formula  space group  functional  remark  oxidative decomposition voltage relative to sodium metal [V]  cathodic limit vs. Na [V]  ESW width vs Na [V]
Br3 Cl1 Gd1 Na1  P1̄, no. 2  r²SCAN+rVV10  the crystal is unstable  3.49  1.41  2.08